DFT results

Ca₃TeO₆ in #14 by PBEsol → mass per unit volume 4.43 g/cm³
NaNi₂Te₃ in #166 by r2SCAN → mass per unit volume 4.73 g/cm³, energy above the lowest-energy combination of other phases 129 meV/atom, crystal binding energy relative to isolated atoms 3.18 eV/atom